Calculated properties

HSE predicts that In vacancy in Cu2InGaS4 (space group I-4) (remark: further charges may be stable) has an E(2−/1−) - E_VBM of 0.80 eV, an E_CBM - E(2−/1−) of 0.87 eV, an E(3−/2−) - E_VBM of 1.18 eV and an E_CBM - E(3−/2−) of 0.49 eV.
r²SCAN+rVV10 predicts that amorphous 53.8In₂O₃-30.8ZnO-15.4SnO₂ (mol%) (remark: a learned potential made the glass) has a harmonic cV at 500 K of 0.434 J/g·K and a harmonic cV at 600 K of 0.446 J/g·K.
r²SCAN predicts that Pd₁₂Cu₆Al (space group R-3, no. 148) has an unscreened plasma frequency of 3.55 eV, a root-mean-square Fermi velocity of 3.22 ×10⁵ m/s, a ρλ of 17.2 ×10⁻¹⁶ Ω m², a plasma frequency along the direction where it is lowest of 3.09 eV, a ħω_p (max) of 4.32 eV and a product of bulk resistivity and mean free path (ρ0λ) along the optimal axis of 12.3 ×10⁻¹⁶ Ω m².
r²SCAN+rVV10 gives a film of Sn(110) on ZrS₃(001) a shortest film–substrate distance of 2.65 Å and an interface dipole potential step ΔV of -0.372 eV.
r²SCAN+rVV10 gives C8H6O5Zn (space group C2/c) (remark: without LO-TO splitting) a highest Γ-point phonon frequency of 3331 1/cm.
r²SCAN+rVV10 gives amorphous Si₆₄B₁₈C₅H₁₃ (ρ = 2.414 g/cm³) (remark: a learned potential made the glass) a harmonic cV at 100 K of 0.297 J/g·K, a harmonic cV at 150 K of 0.476 J/g·K, a harmonic cV at 200 K of 0.620 J/g·K, a harmonic cV at 250 K of 0.731 J/g·K, a harmonic cV at 300 K of 0.815 J/g·K and a harmonic cV at 400 K of 0.928 J/g·K.
r²SCAN predicts that Ca3Y3MnS8 (space group R-3m) has a modulus of rigidity of 43.1 GPa, a Young's modulus E of 107 GPa, a Poisson ratio (ν) of 0.24, a density of 3.36 g/cc, a bulk modulus (K) of 68.3 GPa and a Ranganathan–Ostoja-Starzewski anisotropy index of 0.54.
r²SCAN with HSE06 band edges predicts that the Sn–ZnSe(110) interface (remark: this method failed a lab check: a barrier's change between two contacts on one III–V crystal; this method failed a lab check: a barrier's change between two nitrides or other such compounds on Si or Ge) has a Schottky barrier to the conduction band of 0.78 eV and a Schottky barrier to the valence band of 1.51 eV.
r²SCAN with HSE06 band edges predicts that arsenic-site germanium (GeAs) in pyrite-type PtAs₂ (in the growth that favours it most) has an energy of defect formation with the Fermi level at the gap centre of 0.14 eV.
r²SCAN gives RbLiZnS₂ (space group C2/c, no. 15) (+3% biaxial strain in the (100) plane) a lowest zone-center optical phonon frequency (negative if imaginary) of 39.44 1/cm, an average high-frequency dielectric constant of 3.998 and a n_avg (long-wavelength limit, mean over directions) of 2.000.
r²SCAN+U gives CuMnRuO₆ (space group C2/c, no. 15) a Vzz(Cu) of -18.2 ×10²¹ V/m², an asymmetry parameter of the electric field gradient at Cu of 0.29, a magnitude of CQ(Cu) of 96.8 MHz, a frequency of the uppermost Cu NQR line of 49.1 MHz, a Vzz(Mn) of 0.47 ×10²¹ V/m² and an asymmetry parameter of the electric field gradient at Mn of 0.91.
r²SCAN predicts that CaSnAs₂O₈ (space group C2/m, no. 12) has an effective mass of electrons of 0.45 m_e.
HSE predicts that ordered ZnSnAs₁.₅P₀.₅ (space group C2, no. 5) has a calculated band gap Eg of 1.0 eV.
r²SCAN gives coulsellite (Na₃CaMg₃AlF₁₄) a square root of the c-axis mean-square displacement (MSD) of Na at 298 K of 0.136 Å, an rms displacement of Na perpendicular to c at 298 K of 0.156 Å, a square root of the c-axis mean-square displacement (MSD) of Ca at 298 K of 0.084 Å, an rms displacement of Ca perpendicular to c at 298 K of 0.096 Å, a square root of the c-axis mean-square displacement (MSD) of Mg at 298 K of 0.081 Å and an rms displacement of Mg perpendicular to c at 298 K of 0.075 Å.
r²SCAN gives InAlAsSb (space group Pmmn) a DOS within ~0.2 eV of EF of 0.357 states/eV per atom.
r²SCAN+rVV10 gives an Y(0001) contact to 1L-ZrSe₂ an unrelaxed interfacial cleavage energy of 2.289 J m⁻², an out-of-plane spacing between the 2D layer and the electrode of 2.221 Å, a contact work function of 3.363 eV and a change in vacuum level upon adsorption of the 2D material of 1.644 eV.
r²SCAN+rVV10 with HSE06 band edges predicts that a film of Fe(110) on sinoite-type Si₂N₂O(110) has a Schottky barrier to the conduction band of 3.67 eV.
r²SCAN gives LiGaGe-type LiZnSb a modulus of rigidity of 31.5 GPa, a Young's modulus E of 78.5 GPa, a Poisson ratio (ν) of 0.25, a density of 5.31 g/cc, a bulk modulus (K) of 51.2 GPa and a Ranganathan–Ostoja-Starzewski anisotropy index of 0.22. Experimentally, it has a density of 5.222 g/cm³ (GaGeLi type).
r²SCAN gives the (310) surface of ScZr4N5 (space group I4/m) an electron work function of 2.0 eV.
r²SCAN+U shifted to the HSE06 gap predicts that perovskite CoInO₃ (space group Pnma, no. 62) has a long-wavelength refractive index of 2.37, an ε_inf of 5.60, a refractive index at a wavelength of 589 nm of 2.49, a Δn (long-wavelength limit) of 0.033, a Δn at 589 nm of 0.045 and an Abbe number Vd of 14.
r²SCAN+rVV10 gives TaSeS (space group R3m, no. 160) a spontaneous magnetization of 0.13 T and a spin polarisation at the Fermi level of -48 %.
r²SCAN predicts that CsB₃O₅ (space group P2₁2₁2₁, no. 19) (at 300 K) has a median heat-carrier speed of 1.9 km/s.
r²SCAN gives BiSbO₄ (space group Pnna, no. 52) a modulus of rigidity of 57 GPa and a Young's modulus E of 148 GPa.
r²SCAN predicts that Sr₃ZnSb₂O₉ (space group P-3m1, no. 164) has a formation energy from the elements of -2.3 eV atom⁻¹.